Computed values

## Ta4Nb5 (space group P-3m1)
DFT-r2SCAN results
states at Fermi level with spin-orbit coupling: 1.27 per eV per atom
cohesive energy with spin-orbit coupling: 6.87 eV/atom